{"formula": "HfSiS", "sg": "P4/nmm", "xc": "DFT (PBEsol)", "conventional cell volume (Z = 2) [Å³]": 96.97}